Calculations on Ba1 Cl6 Li1 Y1 (P-31c, no. 163) with r2SCAN+rVV10 yield a unit cell volume of 515.5 Å³ and a number of atoms in the cell of 18. Calculations on HfZr7O12S4 (P2221) with r²SCAN yield a volume of the conventional unit cell of 598.1 Å³ and a number of atoms in the cell of 48. With GFN1-xTB (tight binding), we obtain for CuAu-ordered Ga2AsP a unit cell volume of 92.68 Å³ and a number of formula units Z of 1. Calculations on As1 Hf2 Ni1 (P21/m, no. 11) with HSE06 yield a unit-cell volume (Z = 2) of 136.6 Å³. Calculations on Ga1 In2 P3 (I-4m2, no. 119) with GGA-PBEsol yield a volume of the conventional unit cell (Z = 2) of 282.5 Å³. With HSE06, we obtain for Ac1 K2 Sc1 Se4 (P2/m, no. 10) a conventional cell volume of 244.8 Å³, a number of atoms in the cell of 8 and a volume per atom of 30.60 Å³. With r²SCAN, we obtain for Cs2AcLaSe2S2 (P2/m) a cell volume V of 288.3 Å³, a number of atoms in the cell of 8 and a volume per atom of 36.04 Å³. Calculations on rock-salt CaTe with r²SCAN yield a volume of the unit cell of 259.9 Å³ and a number of atoms in the cell of 8.